Calculated properties

r2SCAN meta-GGA predicts that FeRh₈ (#139) has a formation energy from the elements of 0.0 eV/atom.
r²SCAN with the RPA's correction predicts that V(Nb) (q = 0) in NbO (#221) has a RPA-corrected niobium vacancy formation energy of 1.83 eV.
r²SCAN+U+rVV10 gives CsBiCrCl₆ (#5) a convex hull distance ΔE_hull of 63 meV/atom, a ρ_calc of 3.29 g/cm^3 and an energy of formation including the spin-orbit interaction of -1.424 eV/atom.
r2SCAN meta-GGA gives TaRh₃ (#194) a ρ_calc of 14.09 g/cm^3, an average nearest-neighbor distance ⟨d_NN⟩ of 2.710 Å, a cell parameter a of 5.497 Å, a lattice parameter c of 4.410 Å and an average Ta-site bond length (12 nearest neighbors) of 2.739 Å.
r²SCAN+rVV10 gives C11H12Cl3N2O2PS (P-1) a convex hull distance ΔE_hull of 287 meV/atom, an energy of cohesion of 4.59 eV/atom and a ρ_calc of 1.67 g/cm^3.
r²SCAN+rVV10 gives C₃F₄ (#60) an electron DOS mass m_de of 0.68 m_0, a conduction band effective density of states N_c at room temperature of 1.4e+19 cm^-3, a CB1–CB2 separation of 1.12 eV, a hole mass of 5.4 m_0, a hole DOS effective mass of 9.6 m_0 and an effective density of states for holes at room temperature of 7.4e+20 cm^-3.
r²SCAN+U predicts that Ca₈Zn₃CoSi₈O₂₈ (#81) has an oxygen 2p occupation number per atom of 5.2 and a centre of gravity of the occupied O 2p states with respect to the top of the valence band of -3.52 eV.
DFT (PBEsol) predicts that Li₃VO₄ (#13) (uniaxial strain ε = -1% along [010]) has a hole conductivity effective mass (directional harmonic mean) of 1.364 m_0, an energy relative to the unstrained structure of 0.574 meV/atom and a uniaxial tensile stress (negative in compression) of -1.774 GPa.
r²SCAN+rVV10 gives a self-trapped electron in Al4SbAs3 (P-43m) (remark: no self-trapped carrier was found) a stabilisation energy of the self-trapped state of 0.00 eV.
DFT (PBEsol) predicts that MgCaO2 (R-3m) (-0.8% biaxial strain in the (0001) plane) has an energy relative to the unstrained structure of 1.339 meV/atom and an average in-plane stress (tensile positive) of -2.377 GPa.
r2SCAN meta-GGA gives Mg₂Si₂AsP₃ (#5) a formation energy from the elements of -0.5 eV/atom.
r²SCAN+U gives Ca₃Fe₂Ge₃O₁₂ (#230) a shear modulus μ of 76.2 GPa, a Young's modulus of elasticity of 194 GPa, a Poisson coefficient of 0.27, a ρ_calc of 4.54 g/cm^3, a B of 141 GPa and an A^U of 0.01.
r²SCAN+U predicts that CaNi₂Fe(PO₄)₃ (#74) (temperature: 600 K) has a phonon thermal conductivity in the a direction inside one 100 nm grain of 1.6 W/m·K, a b-axis lattice thermal conductivity of a single 100 nm grain of 1.7 W/m·K and an intragrain lattice thermal conductivity along c for a grain size of 100 nm of 1.9 W/m·K.
r2SCAN meta-GGA gives La₃Ag₂Zn₂ (#71) a shear modulus μ of 17.2 GPa, a Young's modulus of elasticity of 45.9 GPa, a Poisson coefficient of 0.34, a ρ_calc of 6.99 g/cm^3, a B of 44.7 GPa and an A^U of 1.3.
r2SCAN meta-GGA predicts that NiPt₂Au (#123) has a Re(ε) at 633 nm of -14 and an imaginary part of the dielectric function at 633 nm of 22.
r2SCAN meta-GGA gives Sc₄AsPSe₂ (#10) a Sc 3d PDOS at E_F (states/eV/Sc atom) of 0.72, an As 4s PDOS at E_F (states/eV/As atom) of 0.003, an As 4p PDOS at E_F (states/eV/As atom) of 0.066, a P 3p PDOS at E_F (states/eV/P atom) of 0.053 and a Se 4p PDOS at E_F (states/eV/Se atom) of 0.073.
r²SCAN+rVV10 with HSE06 band edges gives a film of Immm Sr₂PdO₃(001) on Fm-3m HfO₂(111) a VBO (film relative to the substrate) of 1.81 eV and a CBO (film relative to the substrate) of -1.59 eV.
r2SCAN meta-GGA gives shandite-type Ni₃Sn₂S₂ a K_0 of 82 GPa.
r2SCAN meta-GGA gives Bᵢ in HfTi₅C₄ (#12) an E_b of one added B atom of 1.31 eV, a ΔV on adding one B atom of 4.3 Å³ and a change in total cell magnetisation on addition of one boron atom of 0.00 Bohr magnetons.
HSE06 hybrid DFT predicts that Y2CuGe4O12 (P-1) has a calculated energy gap of 4.3 eV.
HSE06 hybrid DFT predicts that BaPbO2 (P4/mmm) (on the lattice of BaCaO2) has a C33 of 218.8 GPa, a C44 of 34.84 GPa, a ν_VRH of 0.330, a longitudinal sound speed in the polycrystalline material of 4.548 km/s, a transverse wave speed c_T in a polycrystalline solid of 2.292 km/s and an elastic-constant Debye temperature T_D of 292.2 K.
r²SCAN+rVV10 predicts that CsRbBi (#160) has an average Bader charge of Cs of 0.62 e, an average Bader charge of Rb of 0.70 e and an average Bader charge of Bi of -1.33 e.
LDA+U predicts that Ti₄Co₃IrBi₄ (#215) has an electron effective mass m* of 1.13 m_0.
r²SCAN+rVV10 with HSE06 band edges predicts that a film of I-42d AgGaSe₂(101) on Imma SiB₃(100) has a VBO (film relative to the substrate) of 0.33 eV and a CBO (film relative to the substrate) of -0.47 eV.
HSE06 hybrid DFT predicts that GaBr₂I (#194) (under biaxial strain of -1.5% in the (11-20) plane, other dimensions fixed) has a calculated energy gap of 1.7 eV.
r²SCAN+U gives K₂Cu₂(SeO₃)₃ (#14) (temperature: 300) a Γ_4ph/Γ_total of heat-carrying phonons at room temperature (r2SCAN+U, BTE) of 16.0 % and a r2SCAN+U BTE phonon MFP at 50% thermal conductivity accumulation at room temperature of 10.1 nm.
r2SCAN meta-GGA predicts that La₂Mg₂In (#12) has a shear modulus μ of 22.2 GPa, a Young's modulus of elasticity of 55.1 GPa, a Poisson coefficient of 0.24, a ρ_calc of 5.10 g/cm^3, a B of 33.7 GPa and an A^U of 1.1.
r2SCAN meta-GGA predicts that TlRuV₂O₈ (#12) has an unsigned on-site spin magnetic moment (Ru, w/ SOC) of 1.46 Bohr magnetons.
r2SCAN meta-GGA gives PtNi3S6 (R-3) (R-3 order with 50% unlike pairs) a formation energy from the elements of -0.4 eV/atom.
r2SCAN meta-GGA predicts that Rh₅PdGa₆ (#71) has a Rh 4d PDOS at E_F (states/eV/Rh atom) of 0.66, a Pd 4d PDOS at E_F (states/eV/Pd atom) of 0.40, a Ga 4s PDOS at E_F (states/eV/Ga atom) of 0.074 and a Ga 4p PDOS at E_F (states/eV/Ga atom) of 0.24.
r2SCAN meta-GGA predicts that Nb2CrIr9 (P4/mmm) has a formation energy from the elements of -0.5 eV/atom.
HSE06 hybrid DFT gives N on O's site in alpha-PbO2-type GeO2 (Pbcn) an E(+3/+2) - E_VBM of 0.07 eV, an E_CBM - E(+3/+2) of 3.91 eV, an E(+2/+1) - E_VBM of 0.98 eV, an E_CBM - E(+2/+1) of 3.00 eV, an E(+1/0) - E_VBM of 1.19 eV and an E_CBM - E(+1/0) of 2.79 eV.